Sr2PdP2 (space group C2/m, #12)
functional: r2SCAN meta-GGA
elastic constant (C46): -2.5 GPa

CaYB12 (space group P4/mmm, #123)
functional: r2SCAN meta-GGA
resistivity times mean free path along worst axis: 40.2 ×10⁻¹⁶ Ω m²

GdInO3 (space group P6_3cm, #185)
functional: r2SCAN meta-GGA
formation energy: -2.80 eV per atom

hollandite KIr4O8 (space group C2/m, #12)
functional: r2SCAN meta-GGA
bulk modulus: 148 GPa